compound & symmetry & functional & magnetic moment [Bohr magnetons per atom] \\
\hline
NaCr$_{2}$MoF$_{8}$ & C2/m & r²SCAN+U & 0.00 \\